[DFT-PBEsol] Au2 Cd1 Ti1(211) surface (Fm-3m, no. 225): work function = 4.35 eV
[r²SCAN+rVV10] uranium diantimonide (P4/nmm, no. 129): largest atomic moment = 2.26 μB, magnetisation = 0.00 T, size of the spin polarisation at Fermi level = 0.0 %, lead of parallel spins over the best other order = -41 meV per magnetic atom; vs measured: ordered moment 1.9 μB (ZrSiS type, for U)
[r²SCAN+U] diiron nickel tetraoxide (Ima2, no. 46): calculated least direct gap = 1.81 eV
[DFT-r2SCAN] In7 K2 (P-3m1, no. 164): density = 5.48 g/cm³, energy above competing phases = 50 meV/atom, cohesive energy = 2.26 eV/atom, states at Fermi level = 0.46 per eV per atom
[r²SCAN+rVV10] H4 O4 Pb1 Sn1 (C2, no. 5): formation energy = -1.13 eV per atom
[DFT-r2SCAN] rubidium iron tetrafluoride (P4/mmm, no. 123): density = 3.74 g/cm³, energy above competing phases = 14 meV/atom, cohesive energy = 4.29 eV/atom
[a learned potential, quasi-harmonic to first order, on a structure that the potential relaxed and DFT didn't] TbPd2SiP (I4mm): thermal expansion along c at 300 K by a learned potential = 9.0 10⁻⁶/K
[DFT-r2SCAN] irarsite (IrAsS) (P2_13, no. 198): density = 10.13 g/cm³, energy above competing phases = 6 meV/atom, cohesive energy = 5.01 eV/atom; vs measured: IrAsS (pyrite-type derivative): density 10.23 g/cm³ (298 K, X-ray density)